DFT results

With r2SCAN+rVV10 with HSE06 band edges, we obtain for the tetragonal SrHBr(001)/chalcopyrite AgInTe₂(001) interface a VBM of SrHBr relative to AgInTe₂ of -1.14 eV and a CBM of SrHBr relative to AgInTe₂ of 2.83 eV. With r2SCAN+rVV10, we obtain for zinc-blende MgSe in #216 a number of electrons in occupied 4p states per Se atom of 5.4 and an occupied Se 4p band centre relative to the VBM of -1.33 eV. With HSE06 hybrid DFT, we obtain for MgSnO3 in Pnma a calculated minimum direct band gap of 4.01 eV, a calculated E_gap with SO coupling of 3.99 eV and a calculated direct gap Eg,dir with spin-orbit coupling included of 4.01 eV. Measurements on MgSnO3 (phase not stated) find an optical gap of 3.38 eV (film, direct allowed, spray-deposited from 1:1 Mg:Sn solution, annealed at 500 C, Tauc plot). Calculations on SnIn₃GeSbAs₂ in #160 with r2SCAN meta-GGA yield a total magnetic moment per atom of 0.00 Bohr magnetons per atom. Calculations on NiLaB₄ in #139 with r2SCAN meta-GGA yield a mean Bader charge on lanthanum atoms of 1.66 e, a mean Bader charge on nickel atoms of -0.06 e and a mean Bader charge on boron atoms of -0.40 e. Calculations on Al₂CaSr₂P₄ in #12 with r2SCAN meta-GGA yield a single-crystal elastic constant C46 of -1.9 GPa. Calculations on Ta₂BiO₆F in #74 with HSE06 hybrid DFT yield a calculated minimum direct band gap of 3.81 eV, a calculated E_gap with SO coupling of 3.29 eV and a calculated direct gap Eg,dir with spin-orbit coupling included of 3.31 eV. Calculations on KMg₄P₃O₁₂ in #58 with r2SCAN meta-GGA yield a VB1–VB2 splitting of 0.00 eV. With r2SCAN meta-GGA, we obtain for Zr₅N₆ in #12 an imaginary part of the interband dielectric function at 3 eV of 7.1 and an imaginary part of the interband dielectric function at 5 eV of 5.6. With r2SCAN+U+rVV10, we obtain for YbFeO₂H₂Cl₂ in #8 a dNN(O–H) of 0.97 Å, a dNN(Fe–O) of 2.17 Å, a dNN(Yb–O) of 2.26 Å and a dNN(H–Cl) of 2.55 Å. Calculations on CsCl-type MgAu ((001) biaxial strain, ε = +1.5%) with AM05 yield a calculated band gap of 0.00 eV. With r2SCAN meta-GGA, we obtain for Cu₃Ni₂La₂ in #12 a CIE L* of 80, an a* value of 1, a color parameter b* of 4 and a chroma C* of 4. With r2SCAN+rVV10, we obtain for melt-quenched amorphous (SnO₂)₀.₈(In₂O₃)₀.₀₈₁(ZnO)₀.₁₁₉ (remark: a learned potential made the glass) an isochoric specific heat capacity from harmonic phonons at 100 K of 0.161 kJ/(kg K), an isochoric specific heat capacity from harmonic phonons at 150 K of 0.239 kJ/(kg K), an isochoric specific heat capacity from harmonic phonons at 200 K of 0.300 kJ/(kg K), an isochoric specific heat capacity from harmonic phonons at 250 K of 0.345 kJ/(kg K), an isochoric specific heat capacity from harmonic phonons at room temperature of 0.379 kJ/(kg K) and an isochoric specific heat capacity from harmonic phonons at 400 K of 0.421 kJ/(kg K). Calculations on F on O's site next to interstitial H in wurtzite ZnO in P63mc with HSE06 hybrid DFT (remark: F_O–H_i(+2) is lower with its parts further apart; shallow levels aren't counted) yield a maximum stable defect charge q of 2 e. Calculations on TlZnF₆ in #2 with r2SCAN+D3(BJ) yield a formation energy of -1.90 eV atom⁻¹. With r2SCAN meta-GGA, we obtain for Nb₂Ti₃La₂Ba₄O₁₈ in #166 an average Bader volume of Ba of 20.9 Å³, an average Bader volume of La of 18.2 Å³, an average Bader volume of Ti of 6.8 Å³, an average Bader volume of Nb of 8.9 Å³ and an average Bader volume of O of 12.6 Å³.